Computed values

Task: estimate the r²SCAN+U result for FeSbO2F2 (C2/c).
Answer: shortest Fe–O distance 1.95 Å, shortest Fe–F distance 1.98 Å and shortest Sb–O distance 2.00 Å

Task: estimate the PET-OMAD-S (machine-learned potential) result for Y2TaVO8 (I-4m2).
Answer: bulk modulus B<sub>0</sub> 134 GPa